First-principles data

[PBEsol] Ca2HfZrSbP3 (Pm), +0.5% biaxial strain in the (001) plane: DOS within ~0.2 eV of EF = 0.194 states/eV per atom, strain energy Es = 0.407 meV per atom, average of the two in-plane principal stresses (tension taken as positive) = 0.627 GPa
[r²SCAN+DMFT at 600 K with a fixed double counting, paramagnetic, with an assumed rate for phonons] tetragonal molybdenum manganese boride (Mo₂MnB₂) (P4/mbm, No. 127), double counting: fixed, bands: r2scan, kelvin: 600: ρ_DMFT(600 K) = 87 μΩ cm, DMFT thermopower in the paramagnetic state at 600 K = -4 uV/K
[r²SCAN with HSE06 band edges] monoclinic AsGe₂Hg₂P₃ (C2, No. 5), H in an interstitial position, in the growth that favours it most: formation energy with the Fermi level at midgap = 1.00 eV
[r²SCAN+U+rVV10] triclinic C₆H₂₀CoN₂O₁₂ (P1̄, No. 2): hole effective mass along a direction 7° from [11̄1̄] = 15 m0
[r²SCAN+rVV10] InNbO₄(010)/Ba₂HfS₄(001) junction: work of separation = 1.29 J m-2, minimum interfacial distance = 2.55 Å, interface dipole potential = 1.56 eV
[r2SCAN] monoclinic potassium lanthanum actinium oxide (K₂LaAcO₄) (P2/m, No. 10): bulk modulus = 66 GPa
[r2SCAN] Ba2VO3(PO4) (Cm): position of the strongest infrared absorption band = 831 cm⁻¹, highest infrared intensity among the vibrational modes = 1637 km/mol, total integrated IR intensity = 8850 km/mol, highest polar longitudinal optical phonon frequency = 1122 cm⁻¹
[r2SCAN] tetragonal Rh₆PdPt intermetallic (P4/mmm, No. 123): electronic density of states at the Fermi level N(EF) = 1.61 per eV per atom
[r²SCAN+rVV10] TiAl(101)/CaAl₄O₇(110) junction: minimum interfacial distance = 1.89 Å, interface dipole potential = 1.29 eV
[r²SCAN+rVV10] Pm-3m LaCd(100) on F-43m ZrCoBi(100): minimum interfacial distance = 2.24 Å, interface dipole potential = -0.52 eV
[r2SCAN] triclinic scandium molybdenum oxide (ScMoO₄) (P1̄, No. 2): total magnetic moment per atom = 0.00 μ_B/atom
[r2SCAN] orthorhombic calcium palladium germanide (Ca₄PdGe₃) (Pmm2, No. 25): ε2^inter(3 eV) = 8.7, ε2^inter(5 eV) = 5.9
[r²SCAN+rVV10] Cs2Pa2PuTe6 (C2/m): Pa-6d N(EF) per eV per Pa atom = 0.27, Pa-5f N(EF) per eV per Pa atom = 1.24, Pu-6d N(EF) per eV per Pu atom = 0.15, Pu-5f N(EF) per eV per Pu atom = 2.36, Te-5s N(EF) per eV per Te atom = 0.002, Te-5p N(EF) per eV per Te atom = 0.021
[r2SCAN] monoclinic Ca₂O₆SbTl₃ (C2/m, No. 12): Sb quadrupolar coupling constant CQ (absolute value) = 93.5 MHz, highest pure quadrupole resonance frequency of antimony = 27.2 MHz
[r²SCAN+rVV10 with HSE06 band edges] 1L-MoS₂/1L-ZrS₂: CBO (MoS₂ − ZrS₂) = 0.838 eV
[r2SCAN] hexagonal potassium beryllium arsenide (KBeAs) (P6̄m2, No. 187): rigidity modulus = 33.1 GPa, E-modulus = 78.9 GPa, Poisson's ratio = 0.19, density = 3.01 g cm⁻³, modulus of hydrostatic compression = 40.5 GPa, universal anisotropy factor AU = 1.3